We ran SevenNet-l3i5 (machine-learned potential) on monoclinic Nb2Mo2CN3 (Pm) and found that its unit cell volume (Z = 1) is 87.11 Å³ and its volume per atom is 10.89 Å³.